Al1 Li1 Si1 (F$\bar{4}$3m, No. 216), +2% equibiaxial strain in (110), other strain components zero; PBEsol+D3(BJ); lowest Γ-point phonon frequency excluding acoustic modes (imaginary reported as negative): 339.6 cm^-1
N3 Si2 Zr1 (P$\bar{3}$m1, No. 164); PET-OMat-S (machine-learned potential); lowest Γ-point phonon frequency excluding acoustic modes (imaginary reported as negative): 81.21 cm^-1
Ti2NbRu3 (P4/mmm); PET-OMat-S (machine-learned potential); lowest Γ-point phonon frequency excluding acoustic modes (imaginary reported as negative): 104.9 cm^-1
cubic ReO$_3$ (Pm$\bar{3}$m, No. 221), at p = 20 GPa; PBE; lowest Γ-point phonon frequency excluding acoustic modes (imaginary reported as negative): 373.0 cm^-1
Ba1 Ga1 H1 Sn1 (P3m1, No. 156); MACE-MPA-0 (machine-learned potential); lowest Γ-point phonon frequency excluding acoustic modes (imaginary reported as negative): 86.70 cm^-1
Ca1 Mg1 O3 Zn1 (P3m1, No. 156); MACE-MPA-0 (machine-learned potential); lowest Γ-point phonon frequency excluding acoustic modes (imaginary reported as negative): 79.24 cm^-1
Al3 P1 Sb2 (I$\bar{4}$m2, No. 119), +1.12% shear deformation between [001] and [100]; PBEsol; lowest Γ-point phonon frequency excluding acoustic modes (imaginary reported as negative): 58.02 cm^-1; κ$_l$,avg (300 K): 21.21 W/m·K; in-plane (⊥ c) lattice thermal conductivity at 300 K: 24.23 W/m·K; Tr(κ$_L$)/3 at 300 K with zero isotopic mass variance: 21.50 W/m·K
C4 Hf1 Ta3 (P4/mmm, No. 123); r2SCAN; lowest Γ-point phonon frequency excluding acoustic modes (imaginary reported as negative): 116.6 cm^-1
TaMo2Pt (P42/mmc); PET-MAD-S 1.6 (machine-learned potential); lowest Γ-point phonon frequency excluding acoustic modes (imaginary reported as negative): 38.23 cm^-1
Al1 Cu6 Rh1 (P$\bar{6}$m2, No. 187); MACE-MPA-0 (machine-learned potential); lowest Γ-point phonon frequency excluding acoustic modes (imaginary reported as negative): 86.03 cm^-1
Ag7 Li1 (Fm$\bar{3}$m, No. 225); GFN1-xTB (tight binding); lowest Γ-point phonon frequency excluding acoustic modes (imaginary reported as negative): 59.92 cm^-1
antifluorite Na2S (Fm-3m), at 2 GPa; PBEsol; lowest Γ-point phonon frequency excluding acoustic modes (imaginary reported as negative): 206.8 cm^-1; κ$_l$,avg (300 K): 8.915 W/m·K; Tr(κ$_L$)/3 at 300 K with zero isotopic mass variance: 8.945 W/m·K
Ta1 W3 (Cmmm, No. 65); PBEsol; lowest Γ-point phonon frequency excluding acoustic modes (imaginary reported as negative): 95.88 cm^-1; electron-phonon coupling strength λ: 0.194; mean free path of electrons at 300 K: 23.70 nm
C2 K2 Pd1 (P$\bar{3}$m1, No. 164); PBEsol; lowest Γ-point phonon frequency excluding acoustic modes (imaginary reported as negative): 52.64 cm^-1; in-plane (⊥ c) lattice thermal conductivity at 300 K: 1.837 W/m·K
B2 PdCu, -1% uniaxial strain parallel to [110]; MEAM (force field); lowest Γ-point phonon frequency excluding acoustic modes (imaginary reported as negative): 172.8 cm^-1
Ge2 Ir1 W1 (Fm$\bar{3}$m, No. 225); PET-MAD-S 1.6 (machine-learned potential); lowest Γ-point phonon frequency excluding acoustic modes (imaginary reported as negative): 121.7 cm^-1
H4NF (P63mc), -0.5% biaxial strain in the (0001) plane; r2SCAN; lowest Γ-point phonon frequency excluding acoustic modes (imaginary reported as negative): 54.31 cm^-1; average high-frequency dielectric constant: 1.742; n$_{avg}$ (long-wavelength limit, mean over directions): 1.320; extraordinary minus ordinary refractive index: 0.002 [measured: unstrained H4NF (solid, P63mc): refractive index = 1.315 (at 589 nm, hexagonal)]
O2 Si1 (Cc, No. 9); PBEsol; lowest Γ-point phonon frequency excluding acoustic modes (imaginary reported as negative): 39.66 cm^-1
W3Ag (Pm-3m); r2SCAN; lowest Γ-point phonon frequency excluding acoustic modes (imaginary reported as negative): 137.2 cm^-1; electron-phonon coupling strength λ: 0.458; mean free path of electrons at 300 K: 7.279 nm
L10 NiCu (P4/mmm); r2SCAN; lowest Γ-point phonon frequency excluding acoustic modes (imaginary reported as negative): 197.3 cm^-1; phonon contribution to the basal-plane electrical resistivity at 300 K: 3.942 μΩ·cm; c-axis resistivity due to electron-phonon scattering at 300 K: 4.210 μΩ·cm; electron-phonon coupling strength λ: 0.139; mean free path of electrons at 300 K: 19.20 nm
cubic BaF$_2$, +1.2% uniaxial strain parallel to [001]; PBEsol; lowest Γ-point phonon frequency excluding acoustic modes (imaginary reported as negative): 181.1 cm^-1; κ$_l$,avg (300 K): 6.213 W/m·K; in-plane (⊥ c) lattice thermal conductivity at 300 K: 6.197 W/m·K; lattice thermal conductivity parallel to c (300 K): 6.245 W/m·K; Tr(κ$_L$)/3 at 300 K with zero isotopic mass variance: 6.227 W/m·K [measured: unstrained BaF2 (fluorite, Fm-3m): thermal conductivity = 12 W/(m K) (300 K)]
rhombohedral perovskite LaAlO$_3$, at p = 6 GPa; PBEsol (remark: doubtful: the differences between the cells may be largely numerical noise or rounding); lowest Γ-point phonon frequency excluding acoustic modes (imaginary reported as negative): 27.11 cm^-1
ZrHfCN (P4/mmm); PBEsol; lowest Γ-point phonon frequency excluding acoustic modes (imaginary reported as negative): 186.9 cm^-1; phonon contribution to the basal-plane electrical resistivity at 300 K: 13.07 μΩ·cm; c-axis resistivity due to electron-phonon scattering at 300 K: 11.36 μΩ·cm; electron-phonon coupling strength λ: 0.436; mean free path of electrons at 300 K: 9.623 nm
Br2 I1 Rb1 Sn1 (P4/mmm, No. 123); PBE+D3(BJ); lowest Γ-point phonon frequency excluding acoustic modes (imaginary reported as negative): -30.76 cm^-1
Mo1 N4 Nb1 Ti2 (Cmmm, No. 65); PBEsol; lowest Γ-point phonon frequency excluding acoustic modes (imaginary reported as negative): -142.1 cm^-1
Al2 Cu1 Ir1 (P4/mmm, No. 123); PET-OMat-S (machine-learned potential); lowest Γ-point phonon frequency excluding acoustic modes (imaginary reported as negative): 56.53 cm^-1
half-Heusler TiCoSb, at p = 2 GPa; r2SCAN; lowest Γ-point phonon frequency excluding acoustic modes (imaginary reported as negative): 241.9 cm^-1
B2 RuAl (Pm$\bar{3}$m, No. 221), +3% shear deformation between [110] and [001]; PET-OMat-S (machine-learned potential); lowest Γ-point phonon frequency excluding acoustic modes (imaginary reported as negative): 284.8 cm^-1
CaC$_2$-I (I4/mmm, No. 139); PBEsol; lowest Γ-point phonon frequency excluding acoustic modes (imaginary reported as negative): 234.1 cm^-1
CaCuNiP2 (I-4m2); MACE-MPA-0 (machine-learned potential); lowest Γ-point phonon frequency excluding acoustic modes (imaginary reported as negative): 81.92 cm^-1
cubic KCaF$_3$; PBEsol; lowest Γ-point phonon frequency excluding acoustic modes (imaginary reported as negative): -48.55 cm^-1
beta-Sn$_3$N$_4$; PBE; lowest Γ-point phonon frequency excluding acoustic modes (imaginary reported as negative): 53.76 cm^-1